amorphous 67Ta2O5-24Nb2O5-9La2O3 (mol%); r²SCAN with HSE06's shift (remark: a learned potential made the glass); computed Tauc band gap 4.397 eV; n at 633 nm 2.176